Simulation summary

[r²SCAN's bands fitted to HSE06's (with spin-orbit coupling)] full-Heusler Fe2TiGe [Fm-3m], temperature: 600, bands: hse06, doping: 21: band gap of the bands used, in HSE06 with spin-orbit coupling, negative for an overlap = 1.74 eV